Calculated properties

Crystal, Space group, System, Method, Remark, Result
Sr3Lu4O9, R3, electrons, HSE06+SOC, -, peak thermoelectric power factor per relaxation time at 300 K 2.7 ×10¹⁰ W/(m K² s); peak thermoelectric power factor per relaxation time at 600 K 7.2 ×10¹⁰ W/(m K² s); peak thermoelectric power factor per relaxation time at 900 K 13 ×10¹⁰ W/(m K² s)
Ca2 Ga1 Ge1 N1, P21/m, hole transport, HSE06+SOC, -, peak thermoelectric power factor per relaxation time at 600 K for a thermopower magnitude of 100 μV/K or more 20 ×10¹⁰ W/(m K² s)
Sr2PdF6 (strontium palladium fluoride), Cmce, electrons in the conduction band, r2SCAN+SOC, "The electrons are so heavy that they may hop rather than move in bands, which the calculation assumes", peak thermoelectric power factor per relaxation time at 300 K 2.7 ×10¹⁰ W/(m K² s); peak thermoelectric power factor per relaxation time at 600 K 1.5 ×10¹⁰ W/(m K² s); peak thermoelectric power factor per relaxation time at 900 K 1.0 ×10¹⁰ W/(m K² s)
GaGeTe, R-3m, electrons, r2SCAN+SOC, "The undoped crystal's own electrons and holes change the coefficient by 10 μV/K or more up to 10¹⁸ per cm³ at 600 K and up to 10¹⁹ at 900 K, and the second set's often at heavier doping and lower temperature too. Those values hang on the gap, and on giving electrons and holes the same relaxation time. r2SCAN usually makes a gap too narrow. HSE06 gives these bands a gap of 0.80 eV", peak thermoelectric power factor per relaxation time at 300 K 16 ×10¹⁰ W/(m K² s); peak thermoelectric power factor per relaxation time at 600 K 41 ×10¹⁰ W/(m K² s); peak thermoelectric power factor per relaxation time at 900 K 64 ×10¹⁰ W/(m K² s)